Ga4In2Mg in Cmmm, No. 65
functional: r2SCAN meta-GGA
product of resistivity and electron mean free path along the least favourable axis: 11.8 ×10⁻¹⁶ Ω m²

Ga2Mg6Zn in Immm, No. 71
functional: r2SCAN meta-GGA
ωp: 5.16 eV
RMS Fermi velocity: 7.38 ×10⁵ m/s
bulk resistivity × electron mean free path: 14.6 ×10⁻¹⁶ Ω m²
lowest free-carrier plasma energy: 4.87 eV
largest principal plasma frequency: 5.68 eV
ρ × λ (best axis): 12.0 ×10⁻¹⁶ Ω m²

Cu2In3Ti3 in P-62m, No. 189
functional: r2SCAN meta-GGA
calculated electronic band gap: 0.00 eV

Al2InN3(010) surface in Imm2, No. 44, 14.6 Å thick layer
functional: r2SCAN meta-GGA
calculated electronic band gap: 1.85 eV